DFT results

When luzonite-type In0.25Ga0.75P is calculated with BSE on r²SCAN, the linear dichroism of the P K edge is 0.00 Mb and the depth of the P K edge's first peak under the conduction band by the Bethe-Salpeter equation is -1.2 eV.